At the r²SCAN level, Sc14Hf14Ir19Pd2 (P1) (far pair) shows a shortest Pd–Pd distance of 5.537 Å.